First-principles data

Crystal	Symmetry	Functional	Result
BaZnMnF₇	P2₁/c, no. 14	HSE06	highest Mn on-site moment magnitude within atom-centered spheres 3.25 μB
Nb6Cr	C2/m	MACE-MPA-0 (machine-learned potential)	lowest zone-centre optic mode frequency (negative when imaginary) 98.57 1/cm